Crystal; Symmetry; System; Theory; Remark; Sommerfeld constant [mJ/(mol K²)]
InTi2W; No. 123; +2% uniaxial strain along [110]; PBEsol+DMFT; -; 6.856
CoNiSn; No. 216; -; PBEsol+DMFT; not the ground state; 14.967